Task: estimate the r2SCAN+rVV10 result for Al2AsSe4 in P4/nnc, no. 126.
Answer: density-of-states mass of conduction electrons 1.5 m0, NC (300 K) 4.5e+19 cm^-3, gap to the next-higher conduction band 0.03 eV, hole effective mass 1.6 m0, m*_DOS,h 3.6 m0 and hole effective density of states (Nv) at room temperature 1.7e+20 cm^-3

Q: What does r2SCAN+rVV10 give for KGdSe4 in P4/nbm?
A: The density-of-states mass of conduction electrons is 2.5 m0, the NC (300 K) is 9.9e+19 cm^-3, the ΔE to next CB (same spin) is 0.21 eV, the hole effective mass is 0.51 m0, the m*_DOS,h is 1.1 m0 and the hole effective density of states (Nv) at room temperature is 2.9e+19 cm^-3.

Task: estimate the r2SCAN+rVV10 result for C12H18O4 in Cc, no. 9.
Answer: density-of-states mass of conduction electrons 9.2 m0, NC (300 K) 7e+20 cm^-3, gap to the next-higher conduction band 0.00 eV, m*_DOS,h 25 m0, hole effective density of states (Nv) at room temperature 3.1e+21 cm^-3 and energy separation ΔE to the next valence band 0.00 eV

Q: What does r2SCAN+rVV10 give for ZnIn2S4 in P63mc?
A: The density-of-states mass of conduction electrons is 0.17 m0, the NC (300 K) is 1.8e+18 cm^-3, the gap to the next-higher conduction band is 0.39 eV, the hole effective mass is 0.81 m0, the m*_DOS,h is 2.4 m0 and the hole effective density of states (Nv) at room temperature is 9.2e+19 cm^-3.

Task: estimate the r2SCAN+rVV10 result for C38H30CuN4O4 in P-1, no. 2.
Answer: density-of-states mass of conduction electrons 8.5 m0, NC (300 K) 6.2e+20 cm^-3, ΔE to next CB (same spin) 0.38 eV, absolute energy difference between the majority- and minority-spin conduction band edges 0.37 eV, hole effective mass 24 m0 and m*_DOS,h 9.1 m0

Q: What does r2SCAN+rVV10 give for C28H18Br4CoF2N2O2 in C2, no. 5?
A: The density-of-states mass of conduction electrons is 6.6 m0, the NC (300 K) is 4.2e+20 cm^-3, the ΔE to next CB (same spin) is 0.41 eV, the absolute energy difference between the majority- and minority-spin conduction band edges is 0.38 eV, the m*_DOS,h is 12 m0 and the hole effective density of states (Nv) at room temperature is 9.8e+20 cm^-3.

Task: estimate the r2SCAN+rVV10 result for Cs4Re6(CN)4S9 in P-1, no. 2.
Answer: density-of-states mass of conduction electrons 4.4 m0, NC (300 K) 2.3e+20 cm^-3, gap to the next-higher conduction band 0.00 eV, hole effective mass 1.8 m0, m*_DOS,h 3.4 m0 and hole effective density of states (Nv) at room temperature 1.6e+20 cm^-3

Task: estimate the DFT-r2SCAN result for LaGdHf2O7 in Imma, no. 74.
Answer: density-of-states mass of conduction electrons 11 m0, NC (300 K) 9.3e+20 cm^-3, ΔE to next CB (same spin) 0.00 eV, hole effective mass 1.6 m0, m*_DOS,h 2.7 m0 and hole effective density of states (Nv) at room temperature 1.1e+20 cm^-3